First-principles data

Ga₂Mn₄VTa [I4/mmm, no. 139] by PBEsol (remark: doubtful) → unit-cell volume 199.7 Å³, number of atoms in the cell 16
C₂NCl₃ [R3m, no. 160] by r²SCAN+D4 → unit-cell volume (hexagonal axes) 399.6 Å³, number of formula units Z 3
In₂O₂ICl [Pmm2, no. 25] by r²SCAN+rVV10 → unit-cell volume 130.7 Å³, number of formula units Z 1
Pt3Cu [P4/mmm] by r2SCAN → unit-cell volume (Z = 1) 57.51 Å³